Task: estimate the PBE+D4 result for In₂Ga₅N₂Sb₅ (Cm).
Answer: cell volume V (28 atoms) 618.0 Å³

Q: What does DFT-r2SCAN give for PtIr7Ge7Si (Cm)?
A: The cell volume V is 496.3 Å³ and the number of formula units Z is 2.

Task: estimate the PBE+D3 result for K3Ta2AsS11 (Cc).
Answer: cell volume V 1627 Å³ and number of formula units Z 4

Q: What does DFT-r2SCAN give for RhPt₃Sn (Cmcm)?
A: The cell volume V is 315.8 Å³, the number of atoms in the cell is 20 and the volume per atom is 15.79 Å³.

Task: estimate the DFT-HSE06 result for Cd₃ZnTe₄ (Cm).
Answer: cell volume V 539.4 Å³ and number of formula units Z 2

Q: What does DFT-PBEsol give for AgTlSe₂ (P3m1)?
A: The cell volume V (4 atoms) is 114.0 Å³ and the volume per atom is 28.49 Å³.

Q: What does vdW-DF3-opt1 give for B8 AlAs?
A: The cell volume V is 72.64 Å³, the number of formula units Z is 2 and the volume per atom is 18.16 Å³.

Task: estimate the DFT-PBEsol result for KAgPtF6 (P312).
Answer: cell volume V 158.7 Å³ and number of formula units Z 1

Task: estimate the r2SCAN+rVV10 result for Li₂SrNpBr₈ (P1̄).
Answer: cell volume V (Z = 1) 381.4 Å³

Q: What does PET-OMat-S (machine-learned potential) give for Li3Nb2Ir3B (R3m)?
A: The cell volume V (hexagonal axes) is 357.7 Å³ and the number of atoms in the cell is 27.

Task: estimate the r2SCAN+rVV10 result for ScRhTe (F4̄3m).
Answer: cell volume V 244.7 Å³, number of atoms in the cell 12 and volume per atom 20.39 Å³

Task: estimate the DFT-PBEsol result for HfNb11 (Cmmm).
Answer: cell volume V 427.3 Å³, number of atoms in the cell 24 and volume per atom 17.80 Å³

Q: What does HSE06+D3(BJ) give for C₄H₆Se₄ (P2₁/c) (remark: doubtful: the cell's symmetry or starting geometry may have kept it from a lower structure)?
A: The cell volume V (28 atoms) is 343.6 Å³ and the volume per atom is 12.27 Å³.

Q: What does DFT-PBE give for Zr₄PtPd₃Si₄ (Pm)?
A: The cell volume V is 199.0 Å³ and the number of atoms in the cell is 12.

Q: What does DFT-HSE06 give for Na2BeGeAs2 (P3m1)?
A: The cell volume V (6 atoms) is 128.9 Å³.

Task: estimate the MACE-MPA-0 (machine-learned potential) result for Y₂Zn₄Al₃Ga (C222).
Answer: cell volume V 371.3 Å³ and number of formula units Z 2

Task: estimate the DFT-PBEsol result for MgBe₂P₂ (P3̄m1).
Answer: cell volume V (Z = 1) 70.37 Å³

Task: estimate the PET-MAD-S 1.6 (machine-learned potential) result for KScF₄ (I4̄m2).
Answer: cell volume V 193.7 Å³ and number of formula units Z 2

Task: estimate the DFT-r2SCAN result for Cd₂Mg₃Se₅ (I4̄m2).
Answer: cell volume V 545.8 Å³ and number of formula units Z 2

Q: What does DFT (LDA) give for Hf₂ZrS₃Se₃ (R3)?
A: The cell volume V (hexagonal axes, Z = 3) is 588.0 Å³.

Q: What does DFT-r2SCAN give for YScIn2N4 (P4/mmm)?
A: The cell volume V is 103.4 Å³ and the number of formula units Z is 1.

Task: estimate the DFT (LDA) result for Y₂Sc₂Sn₂N (I4/mmm).
Answer: cell volume V 292.2 Å³, number of atoms in the cell 14 and volume per atom 20.87 Å³

Task: estimate the DFT-PBE result for Al₂AsSb (P3m1).
Answer: cell volume V 107.0 Å³, number of formula units Z 1 and volume per atom 26.74 Å³

Task: estimate the DFT-r2SCAN result for MnIr₃PtGa₃ (I4₁/amd).
Answer: cell volume V (64 atoms) 901.8 Å³